Crystal; Symmetry; Case; Theory; Remark; Result
K4Ac3US8; R-3m; -; r2SCAN+rVV10; -; "number of 5f electrons per uranium atom in filled states 3.1; occupied U 5f band center relative to the valence band maximum -0.33 eV; number of 3p electrons per sulfur atom in filled states 4.8; occupied S 3p band center relative to the valence band maximum -3.41 eV"
CaNiSi2; Cmcm, #63; (0 0 1) slab, 7.8 Å film; r2SCAN; -; "⟨d_NN⟩ 2.484 angstrom; film thickness t from the outermost nuclear positions 6.078 angstrom; shortest interatomic contact 2.267 angstrom"
Mg3O6Te; R3, #146; -; r2SCAN; signs depend on the cell's orientation; "electro-optic coefficient r33 0.77 pm/V; electro-optic coefficient r13 -0.58 pm/V; electro-optic coefficient r11 0.50 pm/V; electro-optic coefficient r22 -0.31 pm/V; electro-optic coefficient r41 -0.14 pm/V; electro-optic coefficient r51 0.11 pm/V"
PdS8Ti4; C2/m, #12; -; r2SCAN; -; "stiffness matrix element C44 20.3 GPa; stiffness matrix element C55 21.5 GPa; stiffness matrix element C66 57.8 GPa; stiffness matrix element C15 4.5 GPa; stiffness matrix element C25 -5.2 GPa; stiffness matrix element C35 -0.4 GPa"
CuInSe4Sn; I-4, #82; -; r2SCAN+rVV10 and r2SCAN; -; "maximum squared thickness-shear coupling factor 2.0 %; maximum clamped-film piezoelectric constant e_31,f 0.27 C/m²; maximum thin-film energy harvesting figure of merit 0.65 GPa"
PtSTe/MoSTe heterobilayer; -; -; r2SCAN+rVV10; -; "binding energy between the layers 16.16 meV Å⁻²; vertical distance between the layers 3.899 angstrom; potential step due to the interface dipole 0.12 eV"
NaCl-type CsI; -; -; r2SCAN+rVV10; -; "stiffness matrix element C11 29.6 GPa; stiffness matrix element C12 2.0 GPa; stiffness matrix element C44 1.7 GPa"
natrolite (Na2Al2Si3O10·2H2O); -; -; r2SCAN; -; "Na root mean square displacement (1D RMSD) at 0 K 0.068 angstrom; Al root mean square displacement (1D RMSD) at 0 K 0.045 angstrom; H root mean square displacement (1D RMSD) at 0 K 0.151 angstrom; Si root mean square displacement (1D RMSD) at 0 K 0.043 angstrom; O root mean square displacement (1D RMSD) at 0 K 0.065 angstrom"
PS4Y; P-1, #2; at 300 K; r2SCAN+rVV10; -; "cubic-to-harmonic force ratio in percent at classical thermal displacements 16; percent 4-phonon contribution to τ⁻¹ of heat-carrying phonons 7; percentage of κ_lat carried by phonon coherences 5"
In5S7; C2/m; -; r2SCAN; -; "Im ε_inter at ħω = 3 eV 3.7; Im ε_inter at ħω = 5 eV 9.5"
RuPt2; Immm; -; r2SCAN; -; "volume scaling exponent of the magnetic moment 5.58; bulk modulus 262 GPa"
Br2FeO2Tl; Pmm2, #25; -; r2SCAN+U+rVV10; -; magnitude of m_s(Fe) with SOC 3.89 μB
Co9S4; I4/m; -; a learned potential, on slabs that it relaxed and DFT didn't; -; "area-weighted surface energy of the Wulff shape (MLIP-relaxed slabs, no DFT relaxation) 1.00 J/m²; fractional contribution of the dominant facet family to the Wulff surface area, using MLFF-relaxed rather than DFT-relaxed slabs 57 %; equilibrium crystal shape (ECS) flatness (slabs relaxed by ML potential, not DFT) 1; elongation of the Wulff construction from slabs optimized with a machine learning interatomic potential but not with DFT 1.69; equilibrium morphology sphericity (slabs optimised by ML potential, not by DFT) 0.89"
AlMo4Ti; C2/m, #12; -; r2SCAN; -; "abs. cross section per particle volume (small sphere in water, 400–700 nm) 8.7 μm²/μm³; abs. cross section per particle volume (small sphere in water, 700–1350 nm) 4.1 μm²/μm³"
B2Mo2Os; Pnnm, #58; -; r2SCAN; -; "rigidity modulus 169 GPa; Young's modulus E 435 GPa"
Ag3Sc2; I4/mmm, #139; at 5 GPa; HSE06; -; DOS within ~0.2 eV of E_F 0.463 states/eV per atom
Ga16Pd3Y4; P4/mmm, #123; -; r2SCAN; -; g(E_F) 0.22 per eV per atom
orthorhombic perovskite O3ScY; -; -; r2SCAN shifted to the HSE06 gap; -; "n (E ∥ a, λ = 589 nm) 2.04; refractive index along the b axis at 589 nm 1.99; c-axis refractive index at 589 nm 2.04"
C6H10O6; C2, #5; -; r2SCAN+rVV10; -; incompressibility 18 GPa
S5SbY5; C2/m, #12; -; r2SCAN+rVV10; -; "optical dielectric constant (real part, 633 nm) 2.7; imaginary part of the dielectric function at 633 nm 0.92"
CoO7P2; P-1, #2; -; r2SCAN+U; -; "stiffness matrix element C24 2.6 GPa; stiffness matrix element C25 19.8 GPa; stiffness matrix element C26 -11.2 GPa; stiffness matrix element C34 9.8 GPa; stiffness matrix element C35 -12.3 GPa; stiffness matrix element C36 -20.5 GPa"
AsGaInN; R3m, #160; -3% biaxial strain in the (0001) plane; MACE-MPA-0 (machine-learned potential); without LO-TO splitting; maximum zone-center phonon frequency (no LO-TO splitting) 455 1/cm
Rb2NaCo(CN)6; P21/c; -; r2SCAN; -; "rms displacement u_rms of N along [100] at T = 298 K 0.188 angstrom; RMS atomic displacement (N, b axis, 298 K) 0.183 angstrom; 298 K rms displacement ⟨u_c²⟩^(1/2) of nitrogen atoms 0.192 angstrom"
CdSnZn2Te4; I-4; -1.5% uniaxial strain along [001]; vdW-DF2; -; computed smallest direct gap 1.165 eV